DFT results

## Ge(SO$_{3}$)$_{2}$ (space group P2$_{1}$/c)
r2SCAN with HSE06 band edges results
remark: only lower bounds
p-type limit of E$_{F}$ − E$_{V}$: 0.77 eV
n-type pinning energy below the conduction band minimum: 0.64 eV

## In$_{2}$O(PO$_{4}$) (space group P-1)
r2SCAN with HSE06 band edges results
p-type limit of E$_{F}$ − E$_{V}$: 1.11 eV
n-type pinning energy below the conduction band minimum: -0.05 eV

## W7MoSe16 (space group P-6m2)
r2SCAN+rVV10 with HSE06 band edges results
remark: only lower bounds
p-type limit of E$_{F}$ − E$_{V}$: -1.69 eV
n-type pinning energy below the conduction band minimum: -0.98 eV

## Cu$_{2}$ZnSnSe$_{3}$S (space group P1)
r2SCAN with HSE06 band edges results
p-type limit of E$_{F}$ − E$_{V}$: 0.07 eV
n-type pinning energy below the conduction band minimum: 0.25 eV